* orthorhombic Ti3W in Cmcm: r2SCAN elastic constant (C44) 0.8 GPa, elastic constant (C55) 44.5 GPa, elastic constant (C66) 41.2 GPa